DFT results

Compound, Symmetry, Case, Functional, Force from third-order IFCs as % of that from second-order IFCs at classical thermal displacements, Four-phonon percentage of the total scattering rate of heat-carrying phonons, Coherences' conductivity κC as a percentage of total lattice thermal conductivity
SrCu(TeO3)2, C2/c, calculated at 600 K, DFT-r2SCAN, 25, 18, 29